DFT results

Task: estimate the DFT-r2SCAN result for orthorhombic CaAuSn in Pnma.
Answer: energy above hull 0.0 meV/atom, cohesive energy 3.72 eV/atom, states at Fermi level 0.29 per eV per atom, unenhanced Sommerfeld coefficient 2.04 mJ/(mol K²), density 8.22 g/cm³ and formation energy with spin-orbit coupling -0.815 eV/atom

Task: estimate the DFT-r2SCAN result for Zr2Fe3Ge in P63/mmc.
Answer: vibrational entropy (50 K) 9.0 J/(mol K), vibrational entropy (100 K) 45.6 J/(mol K), vibrational entropy (200 K) 120.6 J/(mol K), vibrational entropy (298 K) 174.0 J/(mol K), vibrational entropy (600 K) 274.2 J/(mol K) and vibrational entropy (1000 K) 349.8 J/(mol K)

Q: What does PBEsol+DMFT give for the (11$\bar{2}$0) surface plane of rhombohedral YFeGe$_{2}$ in R$\bar{3}$m (6.0 Å film) (remark: not the ground state)?
A: The electronic heat capacity coefficient γ is 37.076 mJ/(mol K²).

Task: estimate the DFT-r2SCAN result for triclinic MoFe$_{11}$C$_{4}$ in P1.
Answer: energy above hull 199 meV/atom, cohesive energy 5.28 eV/atom, states at Fermi level 0.54 per eV per atom, unenhanced Sommerfeld coefficient 20.3 mJ/(mol K²) and density 7.84 g/cm³

Q: What does r2SCAN+rVV10 give for rhombohedral PtIrTe$_{3}$ in R$\bar{3}$m?
A: The energy above hull is 50 meV/atom, the cohesive energy is 4.57 eV/atom, the states at Fermi level is 0.53 per eV per atom, the unenhanced Sommerfeld coefficient is 6.25 mJ/(mol K²), the density is 10.78 g/cm³ and the formation energy with spin-orbit coupling is -0.316 eV/atom.

Q: What does DFT-r2SCAN give for monoclinic lutetium hafnate (Lu$_{2}$Hf$_{2}$O$_{7}$) in C2/m?
A: The vibrational entropy (50 K) is 25 J/(mol K), the vibrational entropy (100 K) is 79 J/(mol K), the vibrational entropy (200 K) is 178 J/(mol K), the vibrational entropy (298 K) is 257 J/(mol K), the vibrational entropy (600 K) is 425 J/(mol K) and the vibrational entropy (1000 K) is 559 J/(mol K).

Q: What does DFT-r2SCAN give for hexagonal YMg$_{14}$Zr in P$\bar{6}$m2?
A: The energy above hull is 65 meV/atom, the cohesive energy is 2.07 eV/atom, the states at Fermi level is 0.58 per eV per atom, the unenhanced Sommerfeld coefficient is 21.9 mJ/(mol K²) and the density is 2.31 g/cm³.

Q: What does DFT-r2SCAN give for tetragonal BaSr$_{4}$Au$_{2}$O$_{8}$ in I4/mmm?
A: The isochoric heat capacity (50 K) is 81 J/(mol K), the isochoric heat capacity (100 K) is 172 J/(mol K), the isochoric heat capacity (200 K) is 273 J/(mol K), the isochoric heat capacity (298 K) is 318 J/(mol K), the isochoric heat capacity (600 K) is 358 J/(mol K) and the isochoric heat capacity (1000 K) is 368 J/(mol K).

Task: estimate the r2SCAN+rVV10 result for amorphous Sb24Ge14Te62 (remark: a learned potential made the glass).
Answer: vibrational entropy at 300 K 5.93 k_B per atom and zero-point energy 18.0 meV/atom

Task: estimate the DFT-r2SCAN result for Ni$_{44}$Ta$_{31}$B$_{18}$P$_{7}$ metallic glass (remark: a learned potential made the glass).
Answer: states at Fermi level 0.59 per eV per atom and bare Sommerfeld coefficient 1.7 ×10⁻⁴ k_B/K per atom

Q: What does DFT-r2SCAN give for monoclinic Zr$_{4}$Zn$_{2}$In in Cc?
A: The energy above hull is 80 meV/atom, the cohesive energy is 4.27 eV/atom, the states at Fermi level is 0.61 per eV per atom, the unenhanced Sommerfeld coefficient is 10.08 mJ/(mol K²) and the density is 7.04 g/cm³.

Q: What does PBEsol+DMFT give for tetragonal La$_{3}$Ni$_{2}$N$_{6}$ in I4/mmm?
A: The electronic heat capacity coefficient γ is 9.66 mJ/(mol K²).

Q: What does DFT-r2SCAN give for monoclinic Sc$_{3}$RhGa$_{3}$ in C2/m?
A: The energy above hull is 44 meV/atom, the cohesive energy is 4.49 eV/atom, the states at Fermi level is 0.45 per eV per atom, the unenhanced Sommerfeld coefficient is 7.42 mJ/(mol K²) and the density is 5.64 g/cm³.

Task: estimate the PET-OMAD-S (machine-learned potential) result for wurtzite-derived Mg$_{2}$SbN$_{3}$.
Answer: lowest optical phonon at the zone centre (negative if imaginary) 130.8 cm⁻¹, mean linear thermal expansion coefficient at 300 K 4.933 10⁻⁶/K, mean Grüneisen parameter at 300 K 0.785, heat capacity at constant pressure at 300 K 109.92 J/(mol K) and entropy at 298.15 K 98.82 J/(mol K)

Task: estimate the DFT-r2SCAN result for Ba5Ca7 in Pmm2.
Answer: energy above hull 22 meV/atom, cohesive energy 2.04 eV/atom, states at Fermi level 0.89 per eV per atom, unenhanced Sommerfeld coefficient 25.2 mJ/(mol K²) and density 2.54 g/cm³

Task: estimate the PBEsol+DMFT result for orthorhombic Ir$_{3}$Fe in Cmcm.
Answer: electronic heat capacity coefficient γ 17.532 mJ/(mol K²)